DFT results

PbO [#216]
functional: optB88-vdW
ΔE (vs. P4/nmm phase): 174.8 meV per atom